Computed values

Within PBEsol+DMFT, La2Pd2Au3 (space group C2/m) (+1.5% biaxial strain in the (010) plane, other dimensions held) is found to have a largest lasting moment of a d shell in the paramagnet of 0.013 μB, a largest instantaneous moment of a d shell of 0.686 μB and a mass enhancement of the quasiparticles of 1.005. AsC2V4Zn (space group P-6m2) (+0.75% uniaxial strain along [11-20]) was studied in PBEsol+DMFT, where its largest lasting moment of a d shell in the paramagnet equals 0.140 μB, its largest instantaneous moment of a d shell equals 1.815 μB and its mass enhancement of the quasiparticles equals 1.220. L10 MnPd was studied in PBEsol+DMFT (remark: not the ground state), where its largest lasting moment of a d shell in the paramagnet equals 3.986 μB and its largest instantaneous moment of a d shell equals 4.063 μB. NbGe (space group Immm) (-0.75% uniaxial strain along [100]) was studied in PBEsol+DMFT, where its largest lasting moment of a d shell in the paramagnet equals 0.081 μB, its largest instantaneous moment of a d shell equals 1.741 μB and its mass enhancement of the quasiparticles equals 1.105. Within PBEsol+DMFT, WVSTe3 (space group P3m1) is found to have a largest lasting moment of a d shell in the paramagnet of 0.775 μB, a largest instantaneous moment of a d shell of 2.012 μB and a mass enhancement of the quasiparticles of 1.675. FePtCu2 (space group P4mm) (on the lattice of FeNiCu2) was studied in PBEsol+DMFT, where its largest lasting moment of a d shell in the paramagnet equals 2.053 μB and its largest instantaneous moment of a d shell equals 2.475 μB. Within PBEsol+DMFT, the (110) surface of iron chromium selenide (FeCr2Se4) (space group C2/m) (13.6 Å film) is found to have a largest lasting moment of a d shell in the paramagnet of 3.452 μB and a largest instantaneous moment of a d shell of 3.684 μB. ordered TiS0.5Se1.5 (space group Pm) (-3% uniaxial strain along [100]) was studied in PBEsol+DMFT, where its largest lasting moment of a d shell in the paramagnet equals 0.059 μB, its largest instantaneous moment of a d shell equals 1.465 μB and its mass enhancement of the quasiparticles equals 1.091.